Calculated properties

Ti4TaWAl6 (C2/m) by MACE-MPA-0 (machine-learned potential) -> unit cell volume (Z = 2) 383.5 Å³
KCl (Pm-3m) by PET-MAD-S 1.6 (machine-learned potential) -> unit cell volume (Z = 1) 53.54 Å³